DFT results

tetragonal CrFe2Ni9 in P4/mmm, no. 123 by optB88-vdW (remark: doubtful: it includes the strain energy of another functional's geometry) → heat of formation -0.1 eV per atom
hexagonal FeCo3 in P63/mmc, no. 194 by r²SCAN → heat of formation 0.1 eV per atom
trigonal Hg6STe5 in P3m1, no. 156 by PET-MAD-S 1.6 (machine-learned potential) → heat of formation -0.2 eV per atom
monoclinic ordered HgS0.25Te0.75 in Cm, no. 8 by r²SCAN → heat of formation -0.2 eV per atom